## triclinic Ag2U3Se8 (space group No. 2)
r2SCAN+rVV10 results
volume of the conventional unit cell (13 atoms): 365.2 Å³

## Cs2AgAuCl6 (space group I4/mmm)
HSE results
volume of the conventional unit cell (Z = 2): 637.3 Å³

## tetragonal MgScNi (space group No. 123)
PET-OMat-S (machine-learned potential) results
volume of the conventional unit cell: 107.5 Å³
number of formula units Z: 2

## rhombohedral CaGeF6 (space group No. 148)
GGA-PBEsol results
remark: doubtful: two programs disagree under PBEsol
volume of the conventional unit cell (hexagonal axes, 24 atoms): 365.5 Å³
volume per atom: 15.23 Å³